Compound, Space group, Case, Method, Remark, Result, experimental value
low-temperature monoclinic BaBiO3, P21/c, "O vacancy, site 4e at 0.21 0.73 0.46", HSE06, further charges may be stable, transition level above valence band (+2/0) 0.29 eV; transition level below conduction band (+2/0) 0.41 eV, -
TlAsS2, P21/c, -, BLYP, it relaxed far from the starting structure, formation energy -0.32 eV per atom, -
La₃In/diamond(110) interface, -, -, r2SCAN with HSE06 band edges, this method failed its lab check, electron barrier 4.03 eV; hole barrier 1.26 eV, -
Rb3Ac2BiS6, C2/m, "N on S's site, site 8j at 0.23 0.34 0.71, in the growth that favours it most", r2SCAN+rVV10 with HSE06 band edges, -, formation energy with Fermi level in mid gap 2.89 eV, -
Sc₃CoO, Cmcm, spin polarisation off, r²SCAN, -, bulk modulus 120 GPa, -
RbEuSiS₄, P2₁2₁2₁, at T = 600 K, r2SCAN+rVV10, -, lattice thermal conductivity 0.45 W/(m K); isotopically pure lattice thermal conductivity 0.46 W/(m K); lattice thermal conductivity in 100 nm grains 0.41 W/(m K); lattice thermal diffusivity 0.30 mm²/s; isochoric heat capacity 1.54 MJ/(m³ K); heat capacity weighted anharmonic linewidth percent of frequency 6.2, -
Zr₆AgSn, Pm3̄, -, WC, -, volume 21.0 Å³ per atom, -
Fe7Ni5, Cmmm, -, r²SCAN, -, largest atomic moment 3.02 μB; magnetisation 2.03 T; size of the spin polarisation at Fermi level 60 %; lead of parallel spins over the best other order 45 meV per magnetic atom, -
CdMnAl4Se8, P-4, -, r2SCAN+rVV10, -, formation energy -0.97 eV per atom, -
Li₄PbMnO₆, C2, -, r2SCAN+U shifted to the HSE06 gap, -, refractive index at 589 nm (perpendicular to the ab plane) 2.11; refractive index at 589 nm (along a) 2.23; refractive index at 589 nm (along b) 2.26, -
KNa₂AsBr₆, R3, -, r2SCAN+rVV10, -, "electrons per atom (filled shells, K 3p) 6.0; band centre from the valence band top (filled shells, K 3p) -12.07 eV; electrons per atom (filled shells, As 4s) 2.0; band centre from the valence band top (filled shells, As 4s) -9.14 eV; electrons per atom (filled shells, As 4p) 2.4; electrons per atom (filled shells, Br 4p) 5.5", -
"junction between In₀.₆₂₅Ga₀.₃₇₅As₀.₂₅P₀.₇₅ and In₀.₅Al₀.₅As, (110) orientation, at the in-plane lattice constant of In₀.₅Al₀.₅As", -, -, HSE06 + spin-orbit coupling, -, electron barrier from the first layer into the second 0.308 eV; hole barrier from the first layer into the second 0.026 eV; calculated first layer's gap 1.107 eV; calculated second layer's gap 1.440 eV, -
CsKC₂(010) slab, Pnma, 5.9 Å thick, PBEsol, -, surface ionization energy 3.04 eV, -
MnNi₂Ir₆, P1̄, -, r²SCAN, -, "electrons per atom (filled shells, Mn 3d) 5.6; band centre from the Fermi level (filled shells, Mn 3d) -3.03 eV; electrons per atom (filled shells, Ni 3d) 8.8; band centre from the Fermi level (filled shells, Ni 3d) -2.06 eV; electrons per atom (filled shells, Ir 5d) 7.9; band centre from the Fermi level (filled shells, Ir 5d) -3.83 eV", -
Ca₃WO₆, R3̄, "N_O, frac. coords [0.03, 0.18, 0.9], Wyckoff symbol 18f", r2SCAN with HSE06 band edges, -, transition level below conduction band (+3/+2) 4.65 eV; transition level above valence band (+2/+1) 1.63 eV; transition level below conduction band (+2/+1) 3.24 eV; transition level above valence band (+1/0) 1.66 eV; transition level below conduction band (+1/0) 3.21 eV, -
KScMo₂O₈, P3̄m1, -, r²SCAN, -, bulk modulus 36 GPa, -
ZrRhGa₅, P4/mmm, -, r²SCAN, -, bulk modulus 119 GPa, -
La₂Pt₄GaSn₃, P4̄m2, -, r²SCAN, -, volume 22.0 Å³ per atom, -
BaZn₂(AsO₄)₂, P2₁/c, K_Ba, HSE06, further charges may be stable, transition level above valence band (+1/-1) 0.80 eV; transition level below conduction band (+1/-1) 4.39 eV, -
MnUO₄, Imma, -, r2SCAN+U, -, bulk modulus 93 GPa, -
CuIn3Se5, P1, -, "r2SCAN with independent particles and HSE06's gap, where absorption reaches 1 per μm", -, photon energy at which absorption reaches 1 per μm 1.34 eV, -
Na2BaOTe, P4/mmm, -, r2SCAN+rVV10, -, distance to the next valence band 0.52 eV, -
Tb₃O₂(SeO₃)₂Cl, Pnma, -, r²SCAN, -, field gradient Vzz (Se) -35.9 ×10²¹ V/m²; field gradient's asymmetry (Se) 0.06; field gradient Vzz (Cl) -2.44 ×10²¹ V/m²; field gradient's asymmetry (Cl) 0.20; quadrupole coupling size (Cl) 4.82 MHz; highest NQR line (Cl) 2.43 MHz, -
Ca2ZrSi4O12, P21/m, -, HSE06, -, calculated least direct gap 6.95 eV; calculated band gap with spin-orbit coupling 6.73 eV, -
CaCo5Zn7, Imm2, -, r²SCAN, -, log moment slope with log volume 0.65; hydrostatic bulk modulus 111 GPa, -
cinnabar (HgS), -, -, LDA, -, calculated smallest direct gap 1.091 eV, "band gap = 2.0 eV (α (cinnabar, hexagonal))"
Sc2MgAg, Fm-3m, -, r²SCAN, -, "electrons per atom (filled shells, Sc 3d) 1.9; band centre from the Fermi level (filled shells, Sc 3d) -1.29 eV; electrons per atom (filled shells, Ag 4d) 9.7; band centre from the Fermi level (filled shells, Ag 4d) -5.09 eV", -
NiSb₂O₆, P4₂/mnm, -, r2SCAN+U, -, vibrational free energy (50 K) 75 meV/atom; vibrational free energy (100 K) 74 meV/atom; vibrational free energy (200 K) 67 meV/atom; vibrational free energy (298 K) 54 meV/atom; vibrational free energy (600 K) -22 meV/atom; vibrational free energy (1000 K) -177 meV/atom, -
NiVO₃, P1̄, -, r²SCAN, -, mean spins with what they induce (Ni) 1.82 μB; mean spins with what they induce (V) 0.90 μB, -
alpha-ZrSi, -, -, r²SCAN, -, interband ε2 (3 eV) 15; interband ε2 (5 eV) 10, -
AuGaS2, R-3m, -, r2SCAN+rVV10, -, volume 19.8 Å³ per atom, -
VWB₃, Cmcm, -, r²SCAN, -, field gradient Vzz (V) 1.64 ×10²¹ V/m²; field gradient's asymmetry (V) 0.32; quadrupole coupling size (V) 2.06 MHz; highest NQR line (V) 0.437 MHz; field gradient Vzz (W) -6.62 ×10²¹ V/m²; field gradient's asymmetry (W) 0.15, -